We ran r2SCAN+rVV10 on Ba2SrPt4Sb3 [P-4m2, no. 115] and found that its absorptive part of the interband relative permittivity at 0.5 eV is 31, its absorptive part of the interband relative permittivity at 0.75 eV is 22, its absorptive part of the interband relative permittivity at 1 eV is 20, its absorptive part of the interband relative permittivity at 1.25 eV is 17, its absorptive part of the interband relative permittivity at 1.5 eV is 14 and its absorptive part of the interband relative permittivity at 2 eV is 13.